PBE+D3 gives Na<sub>3</sub>AsS<sub>4</sub> (sodium tetrathioarsenate) (P-42<sub>1</sub>c, no. 114) a unit cell volume of 351.1 Å³ and a number of atoms in the cell of 16.